TiCr₅Ga₂ (space group P-4m2, no. 115) / PET-OMat-S (machine-learned potential) / bulk modulus 151 GPa
BiAsO₄ (space group P2₁/c, no. 14), arsenic interstitial (Asᵢ), under the most favorable growth conditions for the defect / r²SCAN with HSE06 band edges / formation energy with Fermi level in mid gap 2.17 eV
RbBaSbCl₆ (space group P312, no. 149) / hybrid DFT (HSE06) / calculated smallest direct gap 4.500 eV
AlGa3P4 (space group P3m1) / PET-MAD-S 1.6+D3(BJ) (machine-learned potential) / lowest optical phonon at the zone centre (negative if imaginary) 66.71 cm⁻¹
LiNpCl₆ (space group C2/m, no. 12) / r²SCAN+rVV10 / nearest neighbours (Np–Cl) 2.50 Å / nearest neighbours (Li–Cl) 2.51 Å
In₃SeS₃ (space group I-43m, no. 217) / DFT (r2SCAN) / plasma frequency 3.01 eV / rms Fermi velocity 5.66 ×10⁵ m/s / resistivity times mean free path 32.4 ×10⁻¹⁶ Ω m²
LaCu₃Ga₂ (space group Cmmm, no. 65) / DFT (r2SCAN) / shear modulus 51.0 GPa / Young's modulus 131 GPa / Poisson ratio 0.29 / density 7.81 g/cm³ / hydrostatic bulk modulus 102 GPa / universal anisotropy index 0.20
La₅Sb₄S (space group I4/m, no. 87) / r²SCAN+rVV10 / reflectance (450 nm) 36 % / reflectance (550 nm) 35 % / reflectance (633 nm) 34 % / reflectance (650 nm) 34 %
Sr₂MgWO₆ (space group C2/m, no. 12) / r²SCAN + spin-orbit coupling / valence spin splitting 0.00 meV / valence spin splitting coefficient α 0.00 eV Å / conduction spin splitting 0.00 meV / conduction spin splitting coefficient α 0.00 eV Å
Sm₄SbSe₃ (space group I4/mmm, no. 139) / hybrid DFT (HSE06) (remark: doubtful: the cells may be in different spin or electronic states, so their differences needn't come from the stated change) / density of states within about 0.2 eV of the Fermi level 1.289 states/eV per atom / spin polarisation near the Fermi level 93.19 % / largest spin moment on one atom 5.742 μB
KNa₂CeI₆ (space group R3, no. 146) / r²SCAN+U shifted to the HSE06 gap / refractive index at long wavelengths 1.74 / electronic permittivity 3.02 / refractive index at 589 nm 1.77 / birefringence at long wavelengths 0.001 / birefringence at 589 nm 0.002 / Abbe number 34
IrPt (space group Pmma) / DFT-PBEsol / energy of formation 0.19 eV/atom
Sr₂Au₃Ga₄Si₂ (space group Cmmm, no. 65) / DFT (r2SCAN) / electrons per atom (filled shells, Au 5d) 9.5 / band centre from the Fermi level (filled shells, Au 5d) -5.47 eV / electrons per atom (filled shells, Ga 4s) 1.3 / band centre from the Fermi level (filled shells, Ga 4s) -6.24 eV / electrons per atom (filled shells, Ga 4p) 2.2 / band centre from the Fermi level (filled shells, Ga 4p) -3.59 eV
MgFeGa (space group I4mm, no. 107) / HISS (remark: not the ground state; doubtful: it relaxed to a cell whose proportions differ from the given one's by over 8%; without LO-TO splitting) / top optical phonon 251 cm-1
CsHICl (space group Pm, no. 6) / r²SCAN+rVV10 / mean electron mass 0.50 m_e
MnFeB (space group Pmma) / r²SCAN + spin-orbit coupling / magnetic anisotropy constant 0.24 MJ/m³ / magnetic anisotropy energy 0.021 meV per magnetic atom / magnetic anisotropy field 0.30 T / magnetic hardness parameter 0.28 / bound on the energy product 403 kJ/m³ / spin magnetisation 1.97 T
lithiotantite (LiTa₃O₈) / DFT (r2SCAN) / elastic constant (C44) 75.7 GPa / elastic constant (C55) 59.2 GPa / elastic constant (C66) 87.1 GPa / elastic constant (C15) -4.7 GPa / elastic constant (C25) -8.9 GPa / elastic constant (C35) -2.0 GPa
LaNiIrGa₂ (space group P4/nmm, no. 129) / DFT (r2SCAN) / states at the Fermi level per eV per atom of its element (La 5d) 0.65 / states at the Fermi level per eV per atom of its element (La 4f) 0.069 / states at the Fermi level per eV per atom of its element (Ni 3d) 0.48 / states at the Fermi level per eV per atom of its element (Ir 5d) 0.22 / states at the Fermi level per eV per atom of its element (Ga 4s) 0.038 / states at the Fermi level per eV per atom of its element (Ga 4p) 0.39
Hf₂Pd (space group I4/mmm, no. 139) / r²SCAN+rVV10 / energy of formation -0.53 eV/atom
Ca₂NiRuGe₂ (space group P-4m2, no. 115) / DFT (r2SCAN) / wavelength (dip in reflectance) 470 nm / reflectance (dip in reflectance) 39 %
Ca₂BN₂Cl (space group Pnma, no. 62) / DFT (r2SCAN) / strongest infrared line 1716 cm-1 / strongest infrared line's intensity 1965 km/mol / total infrared intensity 4405 km/mol / highest polar longitudinal frequency 1791 cm-1
Ca₃ZnGa₂ (space group Cmmm, no. 65) / DFT (r2SCAN) / states at the Fermi level per eV per atom of its element (Ca 3d) 0.38 / states at the Fermi level per eV per atom of its element (Zn 3d) 0.006 / states at the Fermi level per eV per atom of its element (Ga 4s) 0.033 / states at the Fermi level per eV per atom of its element (Ga 4p) 0.60
ZrNbBi (space group I4/mmm, no. 139) / DFT (r2SCAN) / field gradient Vzz (Zr) -6.26 ×10²¹ V/m² / field gradient's asymmetry (Zr) 0.00 / quadrupole coupling size (Zr) 26.7 MHz / highest NQR line (Zr) 8.00 MHz / field gradient Vzz (Nb) -11.7 ×10²¹ V/m² / field gradient's asymmetry (Nb) 0.05
Ba₆PtAg (space group Amm2, no. 38), lattice parameters set to Ca₆PtAg values / r²SCAN+D3(BJ) / calculated band gap 0.00 eV